According to r2SCAN+rVV10, monolayer arsenene on an Al(111) electrode has an unrelaxed work of separation W_sep of 0.512 J m⁻², an out-of-plane spacing between the 2D layer and the electrode of 2.667 Å and a work function Φ of the contact of 4.081 eV.